| formula | symmetry | theory | highest phonon frequency at Γ with the non-analytical term correction [cm⁻¹] | birefringence in the static limit |
|---|---|---|---|---|
| MnTiGeO5 | No. 2 | r2SCAN+U, with HSE06's ε∞ | 900 | 9.23 |